crystal  symmetry  functional  lowest q = 0 optical phonon frequency ν_opt (minus sign if imaginary) [cm^-1]
Bi3SbO4F4  Cm  HSE06+D3(BJ)  40.37
Ag2PbSe2  No. 164  DFT (PBEsol)  50.91